Computed values

When titanium dioxide(B) is calculated with r2SCAN, the net magnetic moment is 0.00 μB/formula unit.